{"compound": "CoEr6Br10", "space_group": "No. 2", "method": "r2SCAN+rVV10", "remark": "4f levels left out; 4f moments left out", "∂Eg/∂p [meV/GPa]": -35.0, "computed bandgap volume deformation potential αV [eV]": 0.86, "computed dE_g^dir/d ln V [eV]": 0.48, "slope of ln(magnetic moment) vs. ln(volume)": 0.34, "incompressibility K [GPa]": 24.6}
{"compound": "Mn2MoP12", "space_group": "No. 15", "method": "r2SCAN meta-GGA", "∂Eg/∂p [meV/GPa]": 1.3, "computed bandgap volume deformation potential αV [eV]": -0.19, "computed dE_g^dir/d ln V [eV]": -0.63, "incompressibility K [GPa]": 149}
{"compound": "Ce(TeO3)2", "space_group": "P21/c", "method": "r2SCAN meta-GGA", "∂Eg/∂p [meV/GPa]": 12.6, "computed bandgap volume deformation potential αV [eV]": -0.55, "computed dE_g^dir/d ln V [eV]": -0.55, "incompressibility K [GPa]": 44.1}
{"compound": "ZrHf2N4", "space_group": "No. 63", "method": "r2SCAN meta-GGA", "∂Eg/∂p [meV/GPa]": -12.3, "computed bandgap volume deformation potential αV [eV]": 2.99, "computed dE_g^dir/d ln V [eV]": 3.09, "incompressibility K [GPa]": 243}
{"compound": "tungstic oxide", "space_group": "No. 62", "method": "r2SCAN meta-GGA", "∂Eg/∂p [meV/GPa]": 164, "computed bandgap volume deformation potential αV [eV]": -7.27, "computed dE_g^dir/d ln V [eV]": -7.63, "incompressibility K [GPa]": 44.4, "observed": "WO3 (P21/c): bulk modulus 27 GPa"}
{"compound": "ordered Hg0.5Cd0.5Te", "space_group": "No. 60", "method": "r2SCAN+rVV10", "∂Eg/∂p [meV/GPa]": -174, "computed bandgap volume deformation potential αV [eV]": 3.71, "computed dE_g^dir/d ln V [eV]": 3.69, "incompressibility K [GPa]": 21.3}
{"compound": "AlLaBaSe4", "space_group": "No. 11", "method": "r2SCAN+rVV10", "∂Eg/∂p [meV/GPa]": -85.3, "computed bandgap volume deformation potential αV [eV]": 3.34, "computed dE_g^dir/d ln V [eV]": 3.71, "incompressibility K [GPa]": 39.2}
{"compound": "Er2SrS4", "space_group": "No. 62", "method": "r2SCAN meta-GGA", "remark": "4f levels left out", "∂Eg/∂p [meV/GPa]": -46.7, "computed bandgap volume deformation potential αV [eV]": 3.12, "computed dE_g^dir/d ln V [eV]": 3.12, "incompressibility K [GPa]": 66.9}
{"compound": "BiNaSeS", "space_group": "No. 160", "method": "r2SCAN+rVV10", "∂Eg/∂p [meV/GPa]": 17.1, "computed bandgap volume deformation potential αV [eV]": -0.73, "computed dE_g^dir/d ln V [eV]": 0.78, "incompressibility K [GPa]": 42.8}
{"compound": "Mn4Be3Si3O12Te", "space_group": "No. 218", "method": "r2SCAN+U", "∂Eg/∂p [meV/GPa]": 28.3, "computed bandgap volume deformation potential αV [eV]": -3.41, "computed dE_g^dir/d ln V [eV]": -3.51, "slope of ln(magnetic moment) vs. ln(volume)": 0.07, "incompressibility K [GPa]": 121}
{"compound": "NiLa4O8", "space_group": "No. 65", "method": "r2SCAN+U", "∂Eg/∂p [meV/GPa]": -6.1, "computed bandgap volume deformation potential αV [eV]": 0.83, "computed dE_g^dir/d ln V [eV]": 1.12, "incompressibility K [GPa]": 136}